First-principles data

According to DFT (r2SCAN), CaCo2CP (Cmcm) has an Im ε_inter at ħω = 3 eV of 14 and an Im ε_inter at ħω = 5 eV of 4.7. At the DFT (r2SCAN) level, BaNd2PdO5 (P4/mbm) (remark: 4f levels left out) shows a convex hull distance ΔE_hull of 0.0 meV atom⁻¹ and a volumetric mass density of 7.51 g/cm3. At the r2SCAN shifted to the HSE06 gap with spin–orbit coupling level, AgBi2CuO2S2 (P-4m2) shows a static index of refraction (electronic only) of 3.16, an optical permittivity ε_opt of 10.0, a 589 nm refractive index of 4.01, a birefringence Δn at long wavelengths of 0.128, a Δn at 589 nm of 0.189 and an E_onset (direct absorption, α = 1/μm) of 1.44 eV. According to DFT (PBEsol), TiNbAlC (P6_3mc) has a density of states N(E) averaged over approximately E_F ± 0.2 eV of 0.341 states/eV per atom, a modulus of rigidity (Hill average) of 121.1 GPa, an E_VRH of 293.1 GPa, a relative energy vs. the P-6m2 polymorph of 0.97 meV atom⁻¹, a Poisson's ratio from the Hill-averaged bulk and shear moduli of 0.210 and a longitudinal sound velocity v_l (polycrystalline) of 7.846 km s⁻¹. According to revTPSS, TaNi3 (P2_1/m) has a net magnetization of 0.00 μ_B/atom. At the r2SCAN+rVV10 with HSE06 band edges level, interstitial Li in HfI4 (C2/c) (remark: further charges may be stable) shows an emission bandwidth at 300 K for hole capture by a center of charge 0 of 0.40 eV. At the DFT (r2SCAN) level, CaPd9Sn2 (P4/mmm) shows a calcium electric field gradient (V_zz) of 0.32 ×10²¹ V/m², a η_Q(Ca) of 0.00, a Ca NQCC (absolute value) of 0.319 MHz, a highest-frequency Ca NQR line of 0.068 MHz, a tin electric field gradient (V_zz) of -1.91 ×10²¹ V/m² and a η_Q(Sn) of 0.00. At the DFT (r2SCAN) level, Ag2SeO4 (Fddd) shows a c_v at 298 K of 0.390 J/(g K).